First-principles data

- Nb2 Ti5 (C2/c, no. 15): r²SCAN mean atomic volume 17.5 Å³/atom